DFT results

hexagonal Pd2TiIn (P63/mmc, no. 194) / r²SCAN / energy above hull (E_hull) 62 meV atom⁻¹ / atomization energy per atom 4.38 eV/atom / N(E_F) 0.31 per eV per atom / band-structure Sommerfeld coefficient γ_band 2.92 mJ/(mol K²) / density 9.02 g cm⁻³
orthorhombic VNi4Ru (Cmcm, no. 63) / r²SCAN / energy above hull (E_hull) 63 meV atom⁻¹ / atomization energy per atom 5.02 eV/atom / N(E_F) 0.57 per eV per atom / band-structure Sommerfeld coefficient γ_band 8.10 mJ/(mol K²) / density 9.49 g cm⁻³
hexagonal Sr2Pt7Al12 (P-6, no. 174) / r²SCAN / energy above hull (E_hull) 14 meV atom⁻¹ / atomization energy per atom 5.12 eV/atom / N(E_F) 0.34 per eV per atom / band-structure Sommerfeld coefficient γ_band 17.0 mJ/(mol K²) / density 8.53 g cm⁻³ / DFT+SOC formation energy -0.985 eV/atom
monoclinic Mg3Pd4Ga7 (C2/m, no. 12) / r²SCAN / energy above hull (E_hull) 55 meV atom⁻¹ / atomization energy per atom 3.41 eV/atom / N(E_F) 0.29 per eV per atom / band-structure Sommerfeld coefficient γ_band 9.7 mJ/(mol K²) / density 6.84 g cm⁻³
orthorhombic titanium monosilicide (TiSi) (Cmmm, no. 65), (100) facet, 5.4 Å film / PBEsol+DMFT / Sommerfeld coefficient γ 5.056 mJ/(mol K²)
La6Al3Se14 (P3) / r2SCAN+rVV10 / energy above hull (E_hull) 32 meV atom⁻¹ / atomization energy per atom 5.10 eV/atom / N(E_F) 0.33 per eV per atom / band-structure Sommerfeld coefficient γ_band 17.9 mJ/(mol K²) / density 5.58 g cm⁻³
tetragonal ScAlN2 (P4/nmm, no. 129) / r²SCAN / lowest Γ-point phonon frequency excluding acoustic modes (imaginary reported as negative) 95.22 1/cm / α_V/3 (300 K) 10.56 10⁻⁶/K / α_⊥c(300 K) 15.39 10⁻⁶/K / c-axis coefficient of thermal expansion (CTE) at 300 K 0.904 10⁻⁶/K / Grüneisen constant γ at 300 K 2.409 / isobaric heat capacity at 300 K 73.12 J/(mol K)
monoclinic VAsO4 (P21/c, no. 14) / r²SCAN / vibrational entropy S_vib at T = 50 K 5.4 J/(mol K) / vibrational entropy S_vib at T = 100 K 23.4 J/(mol K) / vibrational entropy S_vib at T = 200 K 66.6 J/(mol K) / vibrational entropy S_vib at T = 298 K 104.4 J/(mol K) / vibrational entropy S_vib at T = 600 K 190.2 J/(mol K) / vibrational entropy S_vib at T = 1000 K 262.2 J/(mol K)
rhombohedral Y2Ni3Ir (R-3m, no. 166) / r²SCAN / energy above hull (E_hull) 0.0 meV atom⁻¹ / atomization energy per atom 5.42 eV/atom / N(E_F) 1.05 per eV per atom / band-structure Sommerfeld coefficient γ_band 14.82 mJ/(mol K²) / density 9.59 g cm⁻³ / DFT+SOC formation energy -0.533 eV/atom
orthorhombic Hf4FeCu3 (Pmmm, no. 47) / r²SCAN / energy above hull (E_hull) 70 meV atom⁻¹ / atomization energy per atom 5.34 eV/atom / N(E_F) 0.83 per eV per atom / band-structure Sommerfeld coefficient γ_band 15.60 mJ/(mol K²) / density 12.07 g cm⁻³ / DFT+SOC formation energy -0.125 eV/atom
Sc2IrCuIn4 (Amm2) / r²SCAN / energy above hull (E_hull) 51 meV atom⁻¹ / atomization energy per atom 4.04 eV/atom / N(E_F) 0.39 per eV per atom / band-structure Sommerfeld coefficient γ_band 7.36 mJ/(mol K²) / density 8.37 g cm⁻³ / DFT+SOC formation energy -0.460 eV/atom
triclinic Ag2Au5Ge2 (P-1, no. 2) / r²SCAN / energy above hull (E_hull) 122 meV atom⁻¹ / atomization energy per atom 3.33 eV/atom / N(E_F) 0.21 per eV per atom / band-structure Sommerfeld coefficient γ_band 4.41 mJ/(mol K²) / density 13.61 g cm⁻³ / DFT+SOC formation energy 0.071 eV/atom
Hf2Ti3In3 (Immm) / r²SCAN / energy above hull (E_hull) 13 meV atom⁻¹ / atomization energy per atom 4.47 eV/atom / N(E_F) 0.51 per eV per atom / band-structure Sommerfeld coefficient γ_band 9.52 mJ/(mol K²) / density 8.76 g cm⁻³ / DFT+SOC formation energy -0.229 eV/atom
orthorhombic DyIr2B2 (Fddd, no. 70) / r²SCAN (remark: 4f levels left out) / energy above hull (E_hull) 0.0 meV atom⁻¹ / N(E_F) 0.41 per eV per atom / band-structure Sommerfeld coefficient γ_band 4.80 mJ/(mol K²) / density 13.02 g cm⁻³ / DFT+SOC formation energy -0.835 eV/atom
tetragonal La2Rh4Ge3P (P-4m2, no. 115) / r²SCAN / energy above hull (E_hull) 25 meV atom⁻¹ / atomization energy per atom 5.48 eV/atom / N(E_F) 0.45 per eV per atom / band-structure Sommerfeld coefficient γ_band 10.6 mJ/(mol K²) / density 8.52 g cm⁻³
orthorhombic La2O2(O2) (Immm, no. 71) / r²SCAN / constant-volume heat capacity at 50 K 24.0 J/(mol K) / constant-volume heat capacity at 100 K 64.2 J/(mol K) / constant-volume heat capacity at 200 K 108.0 J/(mol K) / constant-volume heat capacity at 298 K 126.0 J/(mol K) / constant-volume heat capacity at 600 K 142.2 J/(mol K) / constant-volume heat capacity at 1000 K 147.0 J/(mol K)